Task: estimate the r2SCAN with HSE06 band edges result for Li at an interstitial site in orthorhombic Cs$_{4}$Mg$_{3}$H$_{10}$ (Cmce, No. 64) (remark: further charges may be stable).
Answer: number of unpaired spins in charge state +1 0.00 and number of unpaired spins in charge state 0 1